Calculated properties

Task: estimate the PBEsol+DMFT result for tetragonal MoB (uniaxial strain ε = +1% along [001]).
Answer: γ 1.614 mJ/(mol K²)
When unstrained MoB (phase not stated) is measured, the Sommerfeld coefficient is 2.32 mJ/(mol K²).

Task: estimate the PBEsol+DMFT result for the (101̄0) facet of nickel zinc germanide (Ni₂Zn₂Ge) (No. 164) (10.2 Å slab).
Answer: γ 5.065 mJ/(mol K²)

Task: estimate the PBEsol+DMFT result for Ru₂BaGeP (No. 107).
Answer: γ 5.490 mJ/(mol K²)

Task: estimate the PBEsol+DMFT result for the V-Sn compound V₂Sn (No. 139).
Answer: γ 7.035 mJ/(mol K²)

Q: What does PBEsol+DMFT give for HfZr2Pd (P4/mmm)?
A: The γ is 7.352 mJ/(mol K²).

Task: estimate the PBEsol+DMFT result for Ni2Pd8Ga (C2/m).
Answer: γ 52.67 mJ/(mol K²)

Task: estimate the PBEsol+DMFT result for the Cr-Ir compound CrIr₃ (No. 194).
Answer: γ 9.548 mJ/(mol K²)

Q: What does PBEsol+DMFT give for D1a Ni₄W?
A: The γ is 13.560 mJ/(mol K²).

Task: estimate the PBEsol+DMFT result for Mo2WNi3P3 (Amm2).
Answer: γ 21.222 mJ/(mol K²)

Q: What does PBEsol+DMFT give for nickel antimonide (Ni₃Sb₂) (No. 72) ((001) in-plane biaxial strain of +1%)?
A: The γ is 6.690 mJ/(mol K²).

Q: What does PBEsol+DMFT give for the (100) surface of Pt6Ni5Al (C2/m) (12.9 Å film)?
A: The γ is 100.57 mJ/(mol K²).

Q: What does PBEsol+DMFT give for vanadium hafnium tantalum sulfide (VHfTaS₆) (No. 148) (R3̄ ordering, 100% unlike pairs)?
A: The γ is 87.885 mJ/(mol K²).